Simulation summary

| Formula | Space group | observed | Method | Result |
|---|---|---|---|---|
| MgSnN2 | R-3m, rhombohedral | - | DFT (r2SCAN) | modulus of rigidity 131 GPa; Young's modulus E 315 GPa |
| NbV3Mo2 | P4/mmm, tetragonal | - | DFT (r2SCAN) | modulus of rigidity 33.9 GPa; Young's modulus E 96.5 GPa; Poisson's ratio (μ) 0.42; crystallographic density D_x 8.21 g/cm^3; hydrostatic bulk modulus 211 GPa; universal elastic anisotropy (A_U) 3.8 |
| Zr4AlGe7 | I-4m2, tetragonal | - | DFT (r2SCAN) | modulus of rigidity 83.3 GPa; Young's modulus E 202 GPa; Poisson's ratio (μ) 0.21; crystallographic density D_x 6.87 g/cm^3; hydrostatic bulk modulus 116 GPa; universal elastic anisotropy (A_U) 0.21 |
| Y2PdPt3Al2 | P3m1, trigonal | - | DFT (r2SCAN) | modulus of rigidity 47.1 GPa; Young's modulus E 126 GPa; Poisson's ratio (μ) 0.34; crystallographic density D_x 10.3 g/cm^3; hydrostatic bulk modulus 129 GPa; universal elastic anisotropy (A_U) 0.09 |
| BaAu2Ge2 | P4/nmm, tetragonal | - | DFT (r2SCAN) | modulus of rigidity 31.0 GPa; Young's modulus E 81.7 GPa; Poisson's ratio (μ) 0.32; crystallographic density D_x 9.88 g/cm^3; hydrostatic bulk modulus 74.3 GPa; universal elastic anisotropy (A_U) 0.23 |
| Sn2SiS4 | P21/c, monoclinic | density 3.869 g/cm³ (monoclinic, X-ray density) | r²SCAN+rVV10 | modulus of rigidity 13.4 GPa; Young's modulus E 33.3 GPa; Poisson's ratio (μ) 0.24; crystallographic density D_x 3.83 g/cm^3; hydrostatic bulk modulus 21.1 GPa; universal elastic anisotropy (A_U) 0.34 |
| PdAg4Au5 | P4/mmm, tetragonal | - | DFT (r2SCAN) | modulus of rigidity 26.9 GPa; Young's modulus E 75.8 GPa; Poisson's ratio (μ) 0.41; crystallographic density D_x 14.8 g/cm^3; hydrostatic bulk modulus 134 GPa; universal elastic anisotropy (A_U) 1.4 |
| GeO2 | Pbca, orthorhombic | GeO2 (amorphous, vitreous): shear modulus 18.9 GPa (77 K), Young's modulus 43.3 GPa (298 K) | r²SCAN+rVV10 | modulus of rigidity 132 GPa; Young's modulus E 333 GPa |
| Mg2V3O8 | P63mc, hexagonal | - | r²SCAN+U | modulus of rigidity 69 GPa; Young's modulus E 181 GPa |
| epidote (Ca2FeAl2Si3O12(OH)) | - | density 3.4 g/cm³ (epidote) | r²SCAN+U | modulus of rigidity 65.0 GPa; Young's modulus E 165 GPa; Poisson's ratio (μ) 0.27; crystallographic density D_x 3.48 g/cm^3; hydrostatic bulk modulus 119 GPa; universal elastic anisotropy (A_U) 0.39 |
| TiAs | P63/mmc, hexagonal | - | DFT (PBEsol) | modulus of rigidity 78 GPa; Young's modulus E 196 GPa |
| La4GePTe2 | P2/m | - | r²SCAN+rVV10 | modulus of rigidity 36.7 GPa; Young's modulus E 92.3 GPa; Poisson's ratio (μ) 0.26; crystallographic density D_x 6.03 g/cm^3; hydrostatic bulk modulus 63.7 GPa; universal elastic anisotropy (A_U) 1.4 |
| Ga7Al3 | C2/m, monoclinic | - | DFT (r2SCAN) | modulus of rigidity 8.5 GPa; Young's modulus E 24.3 GPa; Poisson's ratio (μ) 0.44; crystallographic density D_x 5.54 g/cm^3; hydrostatic bulk modulus 64.7 GPa; universal elastic anisotropy (A_U) 3.8 |
| Mg4Au3As | R-3m, rhombohedral | - | DFT (r2SCAN) | modulus of rigidity 21.0 GPa; Young's modulus E 57.0 GPa; Poisson's ratio (μ) 0.36; crystallographic density D_x 8.75 g/cm^3; hydrostatic bulk modulus 60.1 GPa; universal elastic anisotropy (A_U) 1.1 |
| Mg2Zr5O12 | P-1, triclinic | - | DFT (r2SCAN) | modulus of rigidity 76.0 GPa; Young's modulus E 200 GPa; Poisson's ratio (μ) 0.32; crystallographic density D_x 5.20 g/cm^3; hydrostatic bulk modulus 183 GPa; universal elastic anisotropy (A_U) 0.51 |
| PrCu4Al8 | I4/mmm | - | DFT (r2SCAN) | modulus of rigidity 72.0 GPa; Young's modulus E 177 GPa; Poisson's ratio (μ) 0.23; crystallographic density D_x 5.09 g/cm^3; hydrostatic bulk modulus 111 GPa; universal elastic anisotropy (A_U) 0.01 |